Simulation summary

## orthorhombic Cs2MgTe2 (#72)
r2SCAN+rVV10 results
unit-cell volume: 884.2 Å³
number of formula units Z: 4

## rhombohedral Ga2Al3PN4 (#160)
DFT (PBEsol) results
unit cell volume (hexagonal axes): 372.5 Å³
number of formula units Z: 3

## orthorhombic WMo2ReSe8 (#25)
GFN1-xTB (tight binding) results
remark: doubtful: it relaxed to a cell whose proportions differ from the given one's by over 8%
unit-cell volume (12 atoms): 231.9 Å³

## orthorhombic V(OH)F (#31)
DFT (r2SCAN) results
unit cell volume: 75.20 Å³
number of formula units Z: 2

## tetragonal BeLi2SiTe4 (#121)
DFT (r2SCAN) results
volume of the unit cell (16 atoms): 435.2 Å³
volume per atom: 27.20 Å³

## triclinic GaSb2Te2Cl4 (#2)
r2SCAN+rVV10 results
cell volume (72 atoms): 2190 Å³
volume per atom: 30.41 Å³

## cubic Ir2ZnGe (#225)
DFT (PBEsol) results
volume of the unit cell: 218.8 Å³
number of atoms in the cell: 16

## Na2AlBZrO6 (R3m)
DFT (PBE) results
unit cell volume (hexagonal axes, 33 atoms): 440.6 Å³

## orthorhombic Sr2AuZn3 (#44)
DFT (PBEsol) results
unit cell volume: 287.9 Å³
number of formula units Z: 2
volume per atom: 23.99 Å³

## tetragonal Mn4ON2 (#137)
DFT (r2SCAN) results
volume of the conventional unit cell: 170.8 Å³
number of formula units Z: 2

## monoclinic barium copper tin sulfide (#5)
DFT (r2SCAN) results
cell volume V (16 atoms): 386.6 Å³

## orthorhombic CoNiCu3 (#44)
EAM (force field) results
unit cell volume (Z = 2): 115.0 Å³
volume per atom: 11.50 Å³

## rhombohedral GdAlH6 (#166)
DFT (PBEsol) results
volume of the unit cell (hexagonal axes): 200.4 Å³
number of formula units Z: 3

## rhombohedral BaBi2HfO6 (#146)
MACE-MPA-0 (machine-learned potential) results
cell volume V (hexagonal axes, Z = 3): 504.8 Å³

## hexagonal YNiIn (#189)
r2SCAN+rVV10+SOC results
unit cell volume: 177.7 Å³
number of formula units Z: 3

## tetragonal MoPt2Al7 (#99)
DFT (r2SCAN) results
unit-cell volume (Z = 1): 163.3 Å³

## cubic TiAg3 (#221)
EAM (force field) results
unit cell volume (4 atoms): 69.18 Å³

## monoclinic Cs2TlF5 (#12)
DFT (r2SCAN) results
cell volume: 667.8 Å³
number of formula units Z: 4

## tetragonal Hf4Ta3H (#119)
DFT (r2SCAN) results
volume of the unit cell: 293.3 Å³
number of atoms in the cell: 16

## merenskyite (palladium ditelluride)
r2SCAN+D3(BJ) results
unit-cell volume: 72.89 Å³
number of atoms in the cell: 3

## CsRb2BiF6 (R3)
mBEEF results
unit cell volume (hexagonal axes): 702.4 Å³
number of atoms in the cell: 30

## OsGaOCl4 (C2/m)
rVV10 results
volume of the conventional unit cell: 295.8 Å³
number of atoms in the cell: 14

## monoclinic ZrTi5Sn2O (#8)
DFT (r2SCAN) results
unit cell volume (Z = 2): 301.6 Å³

## monoclinic AlB3NP3 (#6)
DFT (PBEsol) results
volume of the conventional unit cell: 93.92 Å³
number of atoms in the cell: 8